1. triclinic Zn₂Sn₂As₃P (P1): r2SCAN+rVV10 density 5.33 g/cm³, energy above competing phases 1 meV/atom, cohesive energy 3.13 eV/atom